Computed values

Formula, Symmetry, Functional, Result
hexagonal Mg₆AuBi₂, P6̄2m, r2SCAN meta-GGA, asymmetry parameter of the electric field gradient at Bi 0.00
tetragonal Mn₂CoPt₉, P4/mmm, r2SCAN meta-GGA, asymmetry parameter of the electric field gradient at Co 0.00
Hg₂Co₂SF₆ pyrochlore, -, r2SCAN+U, asymmetry parameter of the electric field gradient at F 0.50
monoclinic Ag₂HgGeTe₂Se₂, C2, r2SCAN+rVV10, asymmetry parameter of the electric field gradient at Te 1; zz component of the Se electric-field-gradient tensor in its principal axis system 28.6 ×10²¹ V/m²; asymmetry parameter of the electric field gradient at Se 0.50
tetragonal Zr₂NiRhCu₂In₂, P4̄m2, r2SCAN meta-GGA, asymmetry parameter of the electric field gradient at Rh 0.00; zz component of the In electric-field-gradient tensor in its principal axis system -0.89 ×10²¹ V/m²; asymmetry parameter of the electric field gradient at In 0.01; In quadrupolar coupling magnitude 16.7 MHz; maximum indium nuclear quadrupole resonance (NQR) frequency 2.78 MHz
SrCu3Sn4O12, Im-3, r2SCAN meta-GGA, asymmetry parameter of the electric field gradient at Sn 0.00; zz component of the O electric-field-gradient tensor in its principal axis system -8.88 ×10²¹ V/m²; asymmetry parameter of the electric field gradient at O 0.55; O quadrupolar coupling magnitude 5.49 MHz; maximum oxygen nuclear quadrupole resonance (NQR) frequency 1.57 MHz
spinel zinc cobaltite, -, r2SCAN+U, asymmetry parameter of the electric field gradient at O 0.00; O quadrupolar coupling magnitude 0.114 MHz; maximum oxygen nuclear quadrupole resonance (NQR) frequency 0.034 MHz
tetragonal HfNiIrGa, I4̄m2, r2SCAN meta-GGA, asymmetry parameter of the electric field gradient at Hf 0.00; zz component of the Ni electric-field-gradient tensor in its principal axis system -5.40 ×10²¹ V/m²; asymmetry parameter of the electric field gradient at Ni 0.00
tetragonal BiAuOTe, P4/nmm, r2SCAN meta-GGA, asymmetry parameter of the electric field gradient at Bi 0.00; zz component of the O electric-field-gradient tensor in its principal axis system -1.59 ×10²¹ V/m²; asymmetry parameter of the electric field gradient at O 0.00
KMgInBr6, P-31c, r2SCAN+rVV10, asymmetry parameter of the electric field gradient at In 0.00; In quadrupolar coupling magnitude 2.42 MHz; maximum indium nuclear quadrupole resonance (NQR) frequency 0.404 MHz; zz component of the Br electric-field-gradient tensor in its principal axis system 21.1 ×10²¹ V/m²; asymmetry parameter of the electric field gradient at Br 0.84; Br quadrupolar coupling magnitude 158 MHz
tetragonal HfZrMoAu, P4mm, r2SCAN meta-GGA, asymmetry parameter of the electric field gradient at Hf 0.00; zz component of the Zr electric-field-gradient tensor in its principal axis system 3.34 ×10²¹ V/m²; asymmetry parameter of the electric field gradient at Zr 0.00
tetragonal ScTiCoRu, P4mm, r2SCAN meta-GGA, asymmetry parameter of the electric field gradient at Co 0.00; Co quadrupolar coupling magnitude 16.8 MHz; maximum cobalt nuclear quadrupole resonance (NQR) frequency 3.60 MHz; zz component of the Ru electric-field-gradient tensor in its principal axis system 2.67 ×10²¹ V/m²; asymmetry parameter of the electric field gradient at Ru 0.00; Ru quadrupolar coupling magnitude 29.7 MHz